formula	space group	system	method	remark	result
protactinium zirconium nitride Pa₂ZrN₃	P6₃/mmc	(101̄0) surface plane	RPBE	-	E_ads(N) from RPBE -3.13 eV
magnesium zinc oxide Mg₃ZnO₄	R3̄m	-	HSE06 hybrid DFT	doubtful: it includes the strain energy of another functional's geometry	energy per atom referenced to the Pm3̄m structure 1.68 meV/atom
Tl2NiTiO6	P21/c	(001) surface	r2SCAN meta-GGA	-	surface energy σ 1.04 J/m2
Ag₃BO₃	R3̄c	V_{B}, reservoirs: phases into which the host would decompose	r2SCAN with HSE06 band edges	-	defect formation energy at the valence band maximum (q = +2) 1.42 eV; defect formation energy at the valence band maximum (q = +1) 1.77 eV; defect formation energy at the valence band maximum (q = 0) 2.71 eV; defect formation energy at the valence band maximum (q = -1) 4.13 eV; defect formation energy at the valence band maximum (q = -2) 6.03 eV; defect formation energy at the valence band maximum (q = -3) 8.10 eV
SrCePd2Sb2	P-3m1	-	r2SCAN+rVV10	-	saturation magnetic polarisation J_s 0.061 T; spin polarisation at the Fermi level 58 %
chromium cobalt carbide Cr₂CoC	Pnma	-	r2SCAN meta-GGA	metallic, and in good metals electrons carry most of the heat	Pugh's ratio B/G 1.47; v_l 6.78 km/s; transverse sound velocity 4.05 km/s; Debye sound velocity v_D 4.48 km/s; Debye temperature (Θ_D) 619 K; theoretical minimum κ_L 1.8 W/m·K
gallium aluminum oxide GaAl₃O₆	R3̄	holes	HSE06 + SOC	-	maximum power factor divided by relaxation time at 300 K 26 ×10¹⁰ W/(m K² s); maximum power factor divided by relaxation time at 600 K 37 ×10¹⁰ W/(m K² s)
magnesium cadmium chromium selenide MgCdCr₄Se₈	F4̄3m	-	r2SCAN meta-GGA	-	net magnetic moment μ 0.86 μ_B/atom
cadmium manganese oxide Cd₂Mn₃O₈	C2/m	-	r2SCAN+U	-	rms displacement of O along the a axis at 298 K 0.078 Å; root-mean-square displacement of oxygen atoms along b at 298 K 0.074 Å; square root of the c-axis mean-square displacement (MSD) of O at 298 K 0.074 Å
AgSiBO₄	I4̄	-	r2SCAN meta-GGA	-	ordinary index of refraction n_o (E ⊥ c) 1.744; n (E ∥ c) 1.728
MgCd3Se4	I-42m	-	r2SCAN meta-GGA	-	incompressibility 51 GPa
GeSeTe	C2/m	2D sheet, 1 monolayer	r2SCAN+D3(BJ)	-	density of states N(E) averaged over approximately E_F ± 0.2 eV 0.374 states/eV per atom
AgZn₂Al intermetallic	R3̄m	-	r2SCAN meta-GGA	-	DOS(E_F) 0.26 per eV per atom
rubidium silver telluride RbAg₃Te₂	P1̄	-	r2SCAN+rVV10	-	net magnetic moment μ 0.00 μ_B/atom
Ca4Zr4Ge7SiO28	P1	-	r2SCAN meta-GGA	-	ΔH_f -2.76 eV/atom
AlTiPt₆ intermetallic	P4/mmm	-	r2SCAN meta-GGA	-	mean atomic volume 14.9 Å³/atom